DFT results

Crystal  Space group  System  Theory  Result
tetragonal SrIr$_{2}$Ge$_{2}$  #139  hole transport  HSE06 + spin-orbit coupling  Seebeck coefficient S at T = 900 K and doping concentration 1e+18 cm⁻³ -2 uV/K; Seebeck coefficient S at T = 900 K and doping concentration 1e+19 cm⁻³ -2 uV/K; Seebeck coefficient S at T = 900 K and doping concentration 1e+20 cm⁻³ -2 uV/K; Seebeck coefficient S at T = 900 K and doping concentration 1e+21 cm⁻³ -2 uV/K
tetragonal KClF  #139  -  r2SCAN  conduction-band effective mass parallel to the ab plane 4.5 mₑ; effective electron mass in the c direction 1.0 mₑ